{"compound": "BaLaAlO4", "space_group": "P212121", "method": "r²SCAN", "root-mean-square displacement of Ba along one axis at 298 K [Å]": 0.085, "root-mean-square displacement of La along one axis at 298 K [Å]": 0.070, "root-mean-square displacement of Al along one axis at 298 K [Å]": 0.067, "root-mean-square displacement of O along one axis at 298 K [Å]": 0.096}